Computed values

We ran HSE06 on HfZr2C (C2/c) and found that its calculated energy gap is 0.0 eV.
When RbClO4 (Pnma) is calculated with r2SCAN, the average on-site IFC (Rb) is 33 N/m, the average on-site IFC (Cl) is 1328 N/m and the average on-site IFC (O) is 346 N/m.
When CaAu₂GeS₄ (I222) (in the CaAg₂GeS₄ lattice) is calculated with PBEsol (remark: without LO-TO splitting), the ω_max(Γ) is 371 cm-1.
When CdGa2Se3S (P1) is calculated with r²SCAN+rVV10, the electron effective mass along an axis tilted 22 degrees from [11̄1̄] is 0.17 m_0, the electron effective mass along an axis tilted 21 degrees from [110] is 0.18 m_0 and the effective electron mass at 11° to the ab-plane normal is 0.25 m_0.
When LaPd₂Au₄ (I4/mmm) is calculated with r2SCAN, the ρ × λ (worst axis) is 34.9 ×10⁻¹⁶ Ω m².
When Ac2AuO2 (I4/mmm) is calculated with r2SCAN, the reflectance at a wavelength of 450 nm is 18 %, the reflectance at a wavelength of 550 nm is 12 %, the reflectance at a wavelength of 633 nm is 6 % and the reflectance at a wavelength of 650 nm is 6 %.
We ran r²SCAN with HSE06 band edges on a Bi₃Ir/amorphous ZrO₂ stack (remark: a learned potential made the glass; doubtful) and found that its barrier height ΦBp is 3.59 eV.
When O 1s in Cu₂MgO₄ (I4₁/a) (reference: IrO2, in space group 136) is calculated with r2SCAN, the EB referred to the valence-band maximum (VBM) is 527.89 eV, the XPS binding energy shift is -2.11 eV, the ΔBE (initial-state contribution) is -2.52 eV and the screening contribution to the core-level shift is 0.42 eV.
When Ta₆MnFe (I4/mmm) is calculated with r²SCAN with spin–orbit coupling, the orbital moment of Fe for c-axis magnetisation is 0.050 μ_B, the Mn orbital magnetic moment (spin quantization axis along a) is 0.002 μ_B and the Fe orbital magnetic moment (spin quantization axis along a) is 0.058 μ_B.
When Cs₃Pb₄F₁₂ (Im3̄m) is calculated with r2SCAN, the CIE 1976 lightness is 22, the a* is -2, the CIELAB b* is -10 and the chroma C* is 10.
We ran PBEsol on IrCoRhAl4 (Amm2) (+2% biaxial strain in the (001) plane) and found that its calculated energy gap is 0.0 eV.
We ran r²SCAN with spin–orbit coupling on YCuS₂ (P2₁2₁2₁) (remark: The undoped crystal's own electrons and holes change the coefficient by 10 μV/K or more up to 10¹⁸ per cm³ at 900 K, and the second set's often at heavier doping and lower temperature too. Those values hang on the gap, and on giving electrons and holes the same relaxation time. r2SCAN usually makes a gap too narrow. HSE06 gives these bands a gap of 2.10 eV) and found that its Seebeck coefficient S (undoped, DOS scattering, 900 K) is -725 μV/K.
We ran r²SCAN+U on MgV₅O₁₀ (P1) and found that its valence band effective density of states Nv at room temperature is 1.6e+20 per cm³, its energy offset ΔE to the next same-spin valence band is 0.13 eV and its energy spacing ΔE between the α- and β-spin valence-band tops is 2.22 eV.
When a (010) slab of Sr₂SnS₅ (P2₁2₁2) (top layer S, then SrS) is calculated with r2SCAN, the specific surface energy is 0.6 J/m2.
When CrOs3 (Pmmn) is calculated with HSE06, the frequency of the lowest Γ-point optical mode (negative values denote imaginary frequencies) is 122.6 cm-1.
We ran Stillinger-Weber (force field) on Cd₂Hg₂ZnS₅ (R3m) (+1.5% (0001) biaxial strain, out-of-plane dimension fixed) and found that its frequency of the lowest Γ-point optical mode (negative values denote imaginary frequencies) is 38.09 cm-1.